r2SCAN predicts that Ti8C3N (P63mc) has a reflectance (450 nm) of 40 %, a reflectance (550 nm) of 45 %, a reflectance (633 nm) of 52 % and a reflectance (650 nm) of 53 %.